With GGA-PBEsol, we obtain for hexagonal TiSe (titanium selenide) (No. 194) a total magnetization per formula unit of 0.00 μ_B.

Calculations on monoclinic Ho$_2$SeS$_2$ (No. 15) with r2SCAN+rVV10 (remark: 4f moments left out) yield a total magnetization per formula unit of 0.00 μ_B.

Calculations on trigonal K$_3$V$_5$O$_{14}$ (potassium vanadium oxide) (No. 157) with r2SCANh yield a total magnetization per formula unit of 0.00 μ_B.

With r2SCAN+rVV10, we obtain for rhombohedral Os$_3$IrGaSi$_3$ (osmium iridium gallium silicide) (No. 146) a total magnetization per formula unit of 0.00 μ_B.

With r²SCAN, we obtain for tetragonal Cu$_3$GeO$_4$ (No. 121) a total magnetization per formula unit of 1.01 μ_B.

With LDA, we obtain for barium monoferrite (BaFe$_2$S$_4$) a total magnetization per formula unit of 0.00 μ_B.

Calculations on cubic FePd intermetallic (No. 221) with GGA-PBEsol (remark: not the ground state) yield a total magnetization per formula unit of 3.4 μ_B.

Calculations on orthorhombic ScZr$_2$Ir$_2$ intermetallic (No. 63) with r²SCAN yield a total magnetization per formula unit of 0.3 μ_B.

Calculations on hexagonal Mo$_3$SiAs$_3$ (No. 176) with r2SCAN+rVV10 yield a total magnetization per formula unit of 0.00 μ_B.

Calculations on monoclinic YWO$_4$ (yttrium tungsten oxide) (No. 5) with r2SCAN+U yield a total magnetization per formula unit of 0.00 μ_B.

Calculations on hexagonal Hf$_6$Nb$_2$Mn$_{11}$ intermetallic (No. 187) with r²SCAN yield a total magnetization per formula unit of 0.00 μ_B.

With r²SCAN, we obtain for tetragonal Na$_2$WF$_6$ (sodium tungsten fluoride) (No. 139) (remark: the magnetic order is undecided) a total magnetization per formula unit of 0.00 μ_B.

With r²SCAN, we obtain for orthorhombic WNiRu intermetallic (No. 63) a total magnetization per formula unit of 0.00 μ_B.

With r2SCAN+D4, we obtain for β-YSF a total magnetization per formula unit of 0.00 μ_B.

Calculations on orthorhombic Gd$_2$TiN$_3$ (gadolinium titanium nitride) (No. 71) with GGA-PBEsol (remark: another spin order may be lower) yield a total magnetization per formula unit of 13.81 μ_B.

Calculations on tetragonal V$_4$Rh$_5$Sb$_5$ (vanadium rhodium antimonide) (No. 82) with r²SCAN yield a total magnetization per formula unit of 0.00 μ_B.

Calculations on monoclinic Pb$_2$HfZrO$_6$ (lead hafnium zirconium oxide) (No. 8) with r²SCAN yield a total magnetization per formula unit of 0.00 μ_B.

Calculations on tetragonal Sc(SO$_4$)Cl (No. 129) with r2SCAN+rVV10 yield a total magnetization per formula unit of 0.00 μ_B.

Calculations on tetragonal Hf$_4$Nb$_3$Pt intermetallic (No. 123) with r²SCAN yield a total magnetization per formula unit of 0.00 μ_B.

Calculations on delafossite AgLuO$_2$ with GGA-PBE yield a total magnetization per formula unit of 0.00 μ_B.

Calculations on Fe3CoB3 (I41/amd) with r²SCAN (remark: the magnetic order is undecided) yield a total magnetization per formula unit of 7.20 μ_B.

With r2SCAN+rVV10, we obtain for tetragonal AgGa$_2$AsSe$_2$ (No. 119) a total magnetization per formula unit of 0.00 μ_B.

With r²SCAN, we obtain for tetragonal CrMnNi$_2$ intermetallic (No. 119) a total magnetization per formula unit of 1.05 μ_B.

Calculations on monoclinic AgMg$_3$PdVO$_4$(PO$_4$)$_2$ (No. 15) with r2SCAN+rVV10 yield a total magnetization per formula unit of 0.00 μ_B.

With r2SCAN+U, we obtain for orthorhombic NiUO$_4$ (nickel uranium oxide) (No. 74) a total magnetization per formula unit of 0.00 μ_B.

With r2SCAN+U, we obtain for orthorhombic Ag$_2$CuHF$_6$ (No. 31) a total magnetization per formula unit of 0.00 μ_B.

With GGA-PBEsol, we obtain for cubic Mo$_4$GaSe$_8$ (remark: another spin order may be lower) a total magnetization per formula unit of 0.82 μ_B.

With r2SCAN+rVV10, we obtain for NaPa3O8 (Cmmm) a total magnetization per formula unit of 0.00 μ_B.

With r²SCAN, we obtain for monoclinic Co$_2$P (cobalt phosphide) (No. 6) a total magnetization per formula unit of 0.00 μ_B.

With r2SCAN+rVV10, we obtain for t-ZrO$_2$ a total magnetization per formula unit of 0.00 μ_B.

With r2SCAN+rVV10, we obtain for cubic Li$_2$InBi intermetallic (No. 225) a total magnetization per formula unit of 0.00 μ_B.

Calculations on hexagonal KCrO$_2$ (potassium chromium oxide) (No. 194) with GGA-PBE yield a total magnetization per formula unit of 0.00 μ_B.